Calculated properties

Al$_4$GeO$_8$ (C2/m, #12)
functional: r²SCAN
aa component of the lattice thermal conductivity tensor at 300 K (BTE with r2SCAN force constants): 16.35 W/m·K
b-axis lattice thermal conductivity at 300 K from the Boltzmann transport equation with r2SCAN: 41.37 W/m·K
lattice thermal conductivity along the c axis at 300 K (BTE, r2SCAN): 20.23 W/m·K
r2SCAN BTE mean free path Λ$_{50}$ at 50% thermal conductivity accumulation at 300 K: 50.9 nm
lattice contribution to the thermal conductivity at 300 K (directional average, single isotope per element, r2SCAN + BTE): 27.35 W/m·K
proportion of heat-carrying phonon scattering due to four-phonon interactions in an r2SCAN BTE calculation at 300 K: 2.6 %